PdCuAl2 in Fm-3m, cubic; GAM; volume of the conventional unit cell (16 atoms): 225.3 Å³
Hf3ZrO8 in Pmm2; DFT-PBE; volume of the conventional unit cell: 137.2 Å³; number of formula units Z: 1
Ti5Si3C in P63/mcm; CHGNet 0.3.0 (machine-learned potential); volume of the conventional unit cell: 254.1 Å³; number of atoms in the cell: 18
CuAm3GeS7 in P63, hexagonal; DFT-r2SCAN; volume of the conventional unit cell: 515.5 Å³; number of formula units Z: 2; volume per atom: 21.48 Å³
Cu3AgTiTe4 in I222, orthorhombic; PET-OMat-S (machine-learned potential); volume of the conventional unit cell: 456.4 Å³; number of atoms in the cell: 18; volume per atom: 25.35 Å³
Pb2AlTaO6 in Fm-3m; MACE-MPA-0 (machine-learned potential); volume of the conventional unit cell (40 atoms): 501.7 Å³
La2OsRu2Ni in C2/m, monoclinic; MACE-MPA-0 (machine-learned potential); volume of the conventional unit cell: 223.7 Å³; number of atoms in the cell: 12; volume per atom: 18.64 Å³
Ge2TeS2 in Cc, monoclinic; r2SCAN+rVV10; volume of the conventional unit cell: 651.0 Å³; number of atoms in the cell: 20
wurtzite SiGe in P63mc, hexagonal; r2SCANh; volume of the conventional unit cell (4 atoms): 84.59 Å³; volume per atom: 21.15 Å³
Ba2Ni2Ga3Al in Cm, monoclinic; DFT-r2SCAN; volume of the conventional unit cell: 353.9 Å³; number of formula units Z: 2; volume per atom: 22.12 Å³
BiTiWO6 in C2; r2SCAN+U; volume of the conventional unit cell (Z = 4): 466.9 Å³
Ga7C in P-1, triclinic; DFT-r2SCAN; volume of the conventional unit cell (80 atoms): 1490 Å³
SrGa2Te4 in I422; r2SCAN+rVV10; volume of the conventional unit cell: 455.7 Å³; number of atoms in the cell: 14
C7H6IN3O4S2 in P1; r2SCAN+D3(BJ)-ATM; volume of the conventional unit cell: 272.1 Å³; number of formula units Z: 1
YVB4 in Pbam, orthorhombic; DFT-r2SCAN; volume of the conventional unit cell: 240.0 Å³; number of atoms in the cell: 24
Ti2NSb in R3m, rhombohedral; vdW-DF3-opt1; volume of the conventional unit cell (hexagonal axes): 171.5 Å³; number of atoms in the cell: 12; volume per atom: 14.29 Å³
Lu5Ge3 in P63/mcm; optB88-vdW; volume of the conventional unit cell: 364.5 Å³; number of formula units Z: 2
CoNi3Fe4 in R3m, rhombohedral; MACE-MPA-0 (machine-learned potential); volume of the conventional unit cell (hexagonal axes): 278.2 Å³; number of atoms in the cell: 24
TiFe3Al2 in P4/mmm, tetragonal; PET-OMat-S (machine-learned potential); volume of the conventional unit cell: 73.74 Å³; number of atoms in the cell: 6
Mg3GeO in Pm-3m, cubic; DFT-r2SCAN; volume of the conventional unit cell (Z = 1): 73.96 Å³
In2B2As3Sb in Cm, monoclinic; DFT-r2SCAN; volume of the conventional unit cell (16 atoms): 342.9 Å³
(OF2)(CF4) in Cmc21; HSE06+D3; volume of the conventional unit cell (32 atoms): 517.8 Å³
LiBaP in P-6m2, hexagonal; r2SCAN+rVV10; volume of the conventional unit cell: 75.27 Å³; number of formula units Z: 1
Cd3Se2Te in Pmm2; DFT-r2SCAN; volume of the conventional unit cell (12 atoms): 370.4 Å³